At the HSE06 + SOC level, Li$_2$BaCd$_2$Ge$_2$ (lithium barium cadmium germanide) [R$\bar{3}$m] shows an undoped Seebeck coefficient at 300 K of -13 μV K⁻¹, an undoped Seebeck coefficient at 600 K of -19 μV K⁻¹ and an undoped Seebeck coefficient at 900 K of -18 μV K⁻¹.
According to HSE06 + SOC, Zr2Pt2InSb [I-42d] has a Seebeck coefficient S$_a$ of the undoped material at 600 K of -30 μV K⁻¹, a Seebeck coefficient S$_a$ of the undoped material at 900 K of -103 μV K⁻¹, an undoped thermopower at 600 K with ∇T along c of -191 μV K⁻¹ and an undoped thermopower at 900 K with ∇T along c of -200 μV K⁻¹.
According to r2SCAN + SOC, YGaI (yttrium gallium iodide) [P$\bar{3}$m1] (remark: The undoped crystal's own electrons and holes change the coefficient by 10 μV/K or more up to 10²¹ per cm³ at 300 K, up to 10²¹ at 600 K and up to 10²¹ at 900 K, and the second set's often at heavier doping and lower temperature too. Those values, of which some even have their sign reversed, hang on the overlap, and on giving electrons and holes the same relaxation time. r2SCAN can close a real gap. HSE06 gives these bands no gap) has an undoped Seebeck coefficient at 300 K of -45 μV K⁻¹, an undoped Seebeck coefficient at 600 K of -66 μV K⁻¹ and an undoped Seebeck coefficient at 900 K of -75 μV K⁻¹.
At the r2SCAN + SOC level, BaMgBiF (barium magnesium bismuth fluoride) [P4/nmm] (remark: The undoped crystal's own electrons and holes change the coefficient by 10 μV/K or more up to 10¹⁸ per cm³ at 900 K, and the second set's often at heavier doping and lower temperature too. Those values hang on the gap, and on giving electrons and holes the same relaxation time. r2SCAN usually makes a gap too narrow. HSE06 gives these bands a gap of 0.90 eV) shows an undoped Seebeck coefficient at 600 K of -66 μV K⁻¹ and an undoped Seebeck coefficient at 900 K of -72 μV K⁻¹.
According to HSE06 + SOC, stibnite S$_3$Sb$_2$ has an undoped Seebeck coefficient at 900 K of -510 μV K⁻¹.
At the HSE06 + SOC level, LaMgCuP2 [P3m1] shows a Seebeck coefficient S$_a$ of the undoped material at 600 K of 33 μV K⁻¹, a Seebeck coefficient S$_a$ of the undoped material at 900 K of -18 μV K⁻¹, an undoped thermopower at 600 K with ∇T along c of 102 μV K⁻¹ and an undoped thermopower at 900 K with ∇T along c of 192 μV K⁻¹.
At the r2SCAN + SOC level, MgHg$_2$Cd$_2$Se$_5$ (magnesium mercury cadmium selenide) [I$\bar{4}$m2] (remark: The undoped crystal's own electrons and holes change the coefficient by 10 μV/K or more up to 10¹⁸ per cm³ at 600 K and up to 10¹⁹ at 900 K, and the second set's often at heavier doping and lower temperature too. Those values, of which some even have their sign reversed, hang on the gap, and on giving electrons and holes the same relaxation time. r2SCAN usually makes a gap too narrow. HSE06 gives these bands a gap of 0.87 eV) shows an undoped Seebeck coefficient at 300 K of -638 μV K⁻¹, an undoped Seebeck coefficient at 600 K of -322 μV K⁻¹ and an undoped Seebeck coefficient at 900 K of -215 μV K⁻¹.
According to r2SCAN + SOC, příbramite (CuSbSe$_2$) [Pnma] (remark: The undoped crystal's own electrons and holes change the coefficient by 10 μV/K or more up to 10¹⁸ per cm³ at 600 K and up to 10²⁰ at 900 K, and the second set's often at heavier doping and lower temperature too. Those values, of which some even have their sign reversed, hang on the gap, and on giving electrons and holes the same relaxation time. r2SCAN usually makes a gap too narrow) has a Seebeck coefficient S$_a$ of the undoped material at 600 K of -443 μV K⁻¹, a Seebeck coefficient S$_a$ of the undoped material at 900 K of -345 μV K⁻¹, an intrinsic Seebeck coefficient along the b axis at 600 K of -418 μV K⁻¹, an intrinsic Seebeck coefficient along the b axis at 900 K of -272 μV K⁻¹, an undoped thermopower at 600 K with ∇T along c of -288 μV K⁻¹ and an undoped thermopower at 900 K with ∇T along c of -146 μV K⁻¹.
At the r2SCAN + SOC level, Hg$_4$S$_2$SeTe [I$\bar{4}$2m] (remark: The undoped crystal's own electrons and holes change the coefficient by 10 μV/K or more up to 10¹⁹ per cm³ at 300 K, up to 10²⁰ at 600 K and up to 10²⁰ at 900 K, and the second set's often at heavier doping and lower temperature too. Those values, of which some even have their sign reversed, hang on the gap, and on giving electrons and holes the same relaxation time. r2SCAN usually makes a gap too narrow) shows an undoped Seebeck coefficient at 300 K of -60 μV K⁻¹, an undoped Seebeck coefficient at 600 K of -49 μV K⁻¹ and an undoped Seebeck coefficient at 900 K of -39 μV K⁻¹.
At the HSE06 + SOC level, SnS (tin sulfide) [Cmc2$_1$] shows a Seebeck coefficient S$_a$ of the undoped material at 900 K of -40 μV K⁻¹, an intrinsic Seebeck coefficient along the b axis at 900 K of -658 μV K⁻¹ and an undoped thermopower at 900 K with ∇T along c of 305 μV K⁻¹.
According to HSE06 + SOC, AsInSe$_3$ [Cmc2$_1$] has a Seebeck coefficient S$_a$ of the undoped material at 600 K of -361 μV K⁻¹, a Seebeck coefficient S$_a$ of the undoped material at 900 K of -248 μV K⁻¹, an intrinsic Seebeck coefficient along the b axis at 600 K of -832 μV K⁻¹, an intrinsic Seebeck coefficient along the b axis at 900 K of -554 μV K⁻¹, an undoped thermopower at 600 K with ∇T along c of -104 μV K⁻¹ and an undoped thermopower at 900 K with ∇T along c of -150 μV K⁻¹.
According to r2SCAN + SOC, vacancy-ordered double perovskite Br$_6$Rb$_2$Ti has an undoped Seebeck coefficient at 900 K of 566 μV K⁻¹.